We ran DFT (r2SCAN) on Zn<sub>2</sub>Ir<sub>4</sub>ZrHf (P4/mmm) and found that its ⟨q<sub>Bader</sub>⟩(Hf) is 1.84 e, its ⟨q<sub>Bader</sub>⟩(Zr) is 1.81 e, its ⟨q<sub>Bader</sub>⟩(Ir) is -1.16 e and its ⟨q<sub>Bader</sub>⟩(Zn) is 0.49 e.
When monoclinic strontium lanthanum bismuth sulfide SrLaBi$_{2}$S$_{6}$ (P2$_{1}$/c, no. 14) is calculated with r2SCAN+rVV10, the ⟨q<sub>Bader</sub>⟩(Sr) is 1.57 e, the ⟨q<sub>Bader</sub>⟩(La) is 1.92 e, the ⟨q<sub>Bader</sub>⟩(Bi) is 1.31 e and the ⟨q<sub>Bader</sub>⟩(S) is -1.02 e.
When SnSmLi (P6<sub>3</sub>mc) is calculated with DFT (r2SCAN), the ⟨q<sub>Bader</sub>⟩(Li) is 0.84 e, the ⟨q<sub>Bader</sub>⟩(Sm) is 1.40 e and the ⟨q<sub>Bader</sub>⟩(Sn) is -2.24 e.
We ran r2SCAN+rVV10 on C18H24CuN6O10 (P-1) and found that its ⟨q<sub>Bader</sub>⟩(N) is -1.00 e, its ⟨q<sub>Bader</sub>⟩(H) is 0.38 e, its ⟨q<sub>Bader</sub>⟩(Cu) is 1.25 e, its ⟨q<sub>Bader</sub>⟩(C) is 0.45 e and its ⟨q<sub>Bader</sub>⟩(O) is -1.25 e.
We ran r2SCAN+U on AgCoPtO4 (Imma) and found that its ⟨q<sub>Bader</sub>⟩(Ag) is 0.72 e, its ⟨q<sub>Bader</sub>⟩(Co) is 1.50 e, its ⟨q<sub>Bader</sub>⟩(Pt) is 1.51 e and its ⟨q<sub>Bader</sub>⟩(O) is -0.93 e.
We ran DFT (r2SCAN) on Ti<sub>5</sub>Ba<sub>4</sub>KO<sub>14</sub>F (P4/mmm) and found that its ⟨q<sub>Bader</sub>⟩(K) is 0.86 e, its ⟨q<sub>Bader</sub>⟩(Ba) is 1.57 e, its ⟨q<sub>Bader</sub>⟩(Ti) is 2.33 e, its ⟨q<sub>Bader</sub>⟩(O) is -1.28 e and its ⟨q<sub>Bader</sub>⟩(F) is -0.81 e.
We ran DFT (r2SCAN) on GaRhLa (Pnma) and found that its ⟨q<sub>Bader</sub>⟩(La) is 1.33 e, its ⟨q<sub>Bader</sub>⟩(Rh) is -1.17 e and its ⟨q<sub>Bader</sub>⟩(Ga) is -0.16 e.
When Al<sub>2</sub>Zn<sub>2</sub>Sm (I4/mmm) is calculated with DFT (r2SCAN), the ⟨q<sub>Bader</sub>⟩(Sm) is 1.47 e, the ⟨q<sub>Bader</sub>⟩(Zn) is -1.48 e and the ⟨q<sub>Bader</sub>⟩(Al) is 0.75 e.
We ran DFT (r2SCAN) on Pd<sub>6</sub>Hf<sub>5</sub>Mg (Immm) and found that its ⟨q<sub>Bader</sub>⟩(Mg) is 1.55 e, its ⟨q<sub>Bader</sub>⟩(Hf) is 1.66 e and its ⟨q<sub>Bader</sub>⟩(Pd) is -1.64 e.
When AlV<sub>2</sub>Sb<sub>3</sub> (P-4m2) is calculated with DFT (r2SCAN), the ⟨q<sub>Bader</sub>⟩(V) is 0.74 e, the ⟨q<sub>Bader</sub>⟩(Al) is 1.14 e and the ⟨q<sub>Bader</sub>⟩(Sb) is -0.87 e.
When C<sub>9</sub>H<sub>8</sub>N<sub>2</sub>S (P4<sub>3</sub>) is calculated with r2SCAN+rVV10, the ⟨q<sub>Bader</sub>⟩(C) is 0.12 e, the ⟨q<sub>Bader</sub>⟩(H) is 0.17 e, the ⟨q<sub>Bader</sub>⟩(N) is -1.31 e and the ⟨q<sub>Bader</sub>⟩(S) is 0.21 e.
When La2Cu3Ga (Pmm2) is calculated with DFT (r2SCAN), the ⟨q<sub>Bader</sub>⟩(La) is 1.43 e, the ⟨q<sub>Bader</sub>⟩(Cu) is -0.71 e and the ⟨q<sub>Bader</sub>⟩(Ga) is -0.72 e.